Computed values

r²SCAN + spin-orbit coupling run on Ga3AsS3 in Cm, electrons finished: maximum S²σ/τ at room temperature = 4.0 ×10¹⁰ W/(m K² s), maximum S²σ/τ at 600 K = 15 ×10¹⁰ W/(m K² s), maximum S²σ/τ at 900 K = 35 ×10¹⁰ W/(m K² s)
r²SCAN + spin-orbit coupling run on pyrochlore cadmium pyrotantalate, free carriers (electrons) finished: maximum S²σ/τ at room temperature = 2.4 ×10¹⁰ W/(m K² s), maximum S²σ/τ at 600 K = 6.6 ×10¹⁰ W/(m K² s), maximum S²σ/τ at 900 K = 12 ×10¹⁰ W/(m K² s)
r²SCAN + spin-orbit coupling run on CdGa4As4S in R3m, no. 160, positive charge carriers (holes) (remark: The undoped crystal's own electrons and holes change the coefficient by 10 μV/K or more up to 10¹⁸ per cm³ at 900 K, and the second set's often at heavier doping and lower temperature too. Those values hang on the gap, and on giving electrons and holes the same relaxation time. r2SCAN usually makes a gap too narrow. HSE06 gives these bands a gap of 1.17 eV) finished: maximum S²σ/τ at room temperature for abs(S) ≥ 100 μV/K = 2.2 ×10¹⁰ W/(m K² s), maximum S²σ/τ at 600 K for abs(S) ≥ 100 μV/K = 9.5 ×10¹⁰ W/(m K² s)
r²SCAN + spin-orbit coupling run on paraelectric antimony sulfide iodide, positive charge carriers (holes) finished: maximum S²σ/τ at room temperature = 16 ×10¹⁰ W/(m K² s), maximum S²σ/τ at 600 K = 34 ×10¹⁰ W/(m K² s), maximum S²σ/τ at 900 K = 47 ×10¹⁰ W/(m K² s)
HSE06 + spin-orbit coupling run on Ba2GeO2S2 in P21/m, no. 11, positive charge carriers (holes) finished: maximum S²σ/τ at room temperature = 13 ×10¹⁰ W/(m K² s), maximum S²σ/τ at 600 K = 20 ×10¹⁰ W/(m K² s), maximum S²σ/τ at 900 K = 25 ×10¹⁰ W/(m K² s)
r²SCAN + spin-orbit coupling run on Y2Cu2O2TeSe in P4mm, no. 99, free carriers (electrons) finished: maximum S²σ/τ at room temperature for abs(S) ≥ 100 μV/K = 2.5 ×10¹⁰ W/(m K² s)
r²SCAN + spin-orbit coupling run on Ag3VSe2S2 in Cmm2, holes (remark: The undoped crystal's own electrons and holes change the coefficient by 10 μV/K or more up to 10¹⁸ per cm³ at 600 K and up to 10¹⁹ at 900 K, and the second set's often at heavier doping and lower temperature too. Those values hang on the gap, and on giving electrons and holes the same relaxation time. r2SCAN usually makes a gap too narrow. HSE06 gives these bands a gap of 1.57 eV) finished: maximum S²σ/τ at room temperature for abs(S) ≥ 100 μV/K = 15 ×10¹⁰ W/(m K² s)
r²SCAN + spin-orbit coupling run on SnP2Se3S3 in R3, no. 146, free carriers (electrons) (remark: The undoped crystal's own electrons and holes change the coefficient by 10 μV/K or more up to 10¹⁸ per cm³ at 900 K, and the second set's often at heavier doping and lower temperature too. Those values hang on the gap, and on giving electrons and holes the same relaxation time. r2SCAN usually makes a gap too narrow. HSE06 gives these bands a gap of 1.51 eV) finished: maximum S²σ/τ at room temperature for abs(S) ≥ 100 μV/K = 12 ×10¹⁰ W/(m K² s)
HSE06 + spin-orbit coupling run on Na2SnO3 in C2/c, electrons finished: maximum S²σ/τ at room temperature = 2.5 ×10¹⁰ W/(m K² s), maximum S²σ/τ at 600 K = 6.8 ×10¹⁰ W/(m K² s), maximum S²σ/τ at 900 K = 12 ×10¹⁰ W/(m K² s)
r²SCAN + spin-orbit coupling run on CdZn2Te3 in Cc, no. 9, positive charge carriers (holes) finished: maximum S²σ/τ at room temperature = 5.7 ×10¹⁰ W/(m K² s), maximum S²σ/τ at 600 K = 16 ×10¹⁰ W/(m K² s), maximum S²σ/τ at 900 K = 29 ×10¹⁰ W/(m K² s)
r²SCAN+U + spin-orbit coupling run on layered LiCoO2 in R-3m, electrons finished: maximum S²σ/τ at room temperature = 34 ×10¹⁰ W/(m K² s), maximum S²σ/τ at 600 K = 68 ×10¹⁰ W/(m K² s), maximum S²σ/τ at 900 K = 82 ×10¹⁰ W/(m K² s)
r²SCAN + spin-orbit coupling run on PtOF2 in Pca21, electrons (remark: The undoped crystal's own electrons and holes change the coefficient by 10 μV/K or more up to 10¹⁸ per cm³ at 600 K and up to 10¹⁹ at 900 K, and the second set's often at heavier doping and lower temperature too. Those values hang on the gap, and on giving electrons and holes the same relaxation time. r2SCAN usually makes a gap too narrow. HSE06 gives these bands a gap of 2.24 eV) finished: maximum S²σ/τ at room temperature = 6.2 ×10¹⁰ W/(m K² s), maximum S²σ/τ at 600 K = 16 ×10¹⁰ W/(m K² s), maximum S²σ/τ at 900 K = 31 ×10¹⁰ W/(m K² s)